r2SCAN+rVV10 shifted to the HSE06 gap gives C7H5FO3 [P2_1/c] an index of refraction at 589 nm for light polarized 35° from the c-axis of 1.69, a refractive index nb at 589 nm of 1.82 and a real part of the refractive index at 589 nm with the electric field 47° off the a axis of 2.01. r2SCAN+rVV10 shifted to the HSE06 gap gives CsCuNpS3 [Cmcm] a na(589 nm) of 2.94, a refractive index nb at 589 nm of 2.30 and a refractive index nc at 589 nm of 2.99. r2SCAN shifted to the HSE06 gap predicts that Ga7S10 [R32] has an ordinary refractive index at 589 nm of 2.39 and a refractive index nc at 589 nm of 2.42. r2SCAN+rVV10 shifted to the HSE06 gap predicts that RbBaAs [Pnma] has a na(589 nm) of 3.33, a refractive index nb at 589 nm of 3.00 and a refractive index nc at 589 nm of 2.99.